Simulation summary

formula & space group & method & result \\
\hline
CaCl$_{6}$Mn & R$\bar{3}$ & PBEsol & unit-cell volume (hexagonal axes) 553.3 Å³; number of formula units Z 3 \\
Mg$_{3}$Pt$_{3}$Zn$_{2}$ & Immm & r2SCAN & unit-cell volume 243.2 Å³; number of atoms in the cell 16 \\